First-principles data

## P6/mmm YGa2(0001) on Pca21 ZrO2(100)
r2SCAN+rVV10 results
remark: this method failed a lab check: work of separation
interfacial work of separation: 2.18 J m⁻²

## NaMgSbI6 (space group P312, #149)
DFT (PBEsol) results
density ρ: 4.540 g/cm3
average distance from each atom to its closest neighbor: 2.948 Å
lattice parameter a: 7.476 Å
c: 7.032 Å
Sb-site bond length averaged over the 6 nearest neighbours: 3.011 Å

## Na2ZnSn4Ge (space group Cc, #9), temperature: 300
r2SCAN meta-GGA results
c-axis lattice thermal conductivity at room temperature from the Boltzmann transport equation with r2SCAN: 0.93 W/m·K

## PdGa2 (space group I4/mcm)
HSE12s results
softest optical mode frequency at q = 0 (negative if unstable): 69.80 1/cm

## FeIrP (space group F-43m)
r2SCAN meta-GGA results
real part ε_1 of the complex permittivity for 633 nm light: -3.7
dielectric loss factor ε″ at 633 nm wavelength: 24

## RhAg4 (space group I4/m), +1.2% uniaxial strain along [001]
PET-OMat-S (machine-learned potential) results
softest optical mode frequency at q = 0 (negative if unstable): 101.6 1/cm

## YPt2Zn (space group P4/mmm, #123)
r2SCAN meta-GGA results
enthalpy of formation: -0.87 eV per atom

## OI-HfO2, V_O, 8c (0.0, 0.02, 0.74)
HSE06 hybrid DFT results
remark: further charges may be stable
spectral width of the emission at room temperature (h⁺ capture, initial q = +1): 0.72 eV